At the r2SCAN level, Au$_{2}$In$_{4}$Sr (Cmmm) shows a density of states at the Fermi level with spin-orbit coupling of 0.31 per eV per atom.

According to r2SCAN, Pd$_{5}$Pt$_{4}$V (C2/m) has a density of states at the Fermi level with spin-orbit coupling of 0.90 per eV per atom.

At the r2SCAN level, La$_{2}$NiSn$_{2}$ (C2/m) shows a density of states at the Fermi level with spin-orbit coupling of 0.58 per eV per atom.

At the r2SCAN level, AgAuCaSn (F$\bar{4}$3m) shows a density of states at the Fermi level with spin-orbit coupling of 0.27 per eV per atom.

At the r2SCAN level, PtSiTi (Pnma) shows a density of states at the Fermi level with spin-orbit coupling of 0.15 per eV per atom and a cohesive energy E$_{c}$ including the spin-orbit interaction of 5.87 eV per atom.

According to r2SCAN, Ir$_{2}$Ti$_{3}$V (P$\bar{3}$m1) has a density of states at the Fermi level with spin-orbit coupling of 0.61 per eV per atom and a cohesive energy E$_{c}$ including the spin-orbit interaction of 6.03 eV per atom.

According to r2SCAN+rVV10, La$_{3}$NSeTe (P2$_{1}$/m) has a density of states at the Fermi level with spin-orbit coupling of 0.33 per eV per atom.

At the r2SCAN level, AcHNiSb (P3m1) shows a density of states at the Fermi level with spin-orbit coupling of 0.45 per eV per atom.